Computed values

Calculations on Sr3MnTiO7 (I4mm, tetragonal) with r²SCAN+U shifted to the HSE06 gap yield a refractive index at 589 nm (across c) of 2.45 and a refractive index at 589 nm (along c) of 2.34.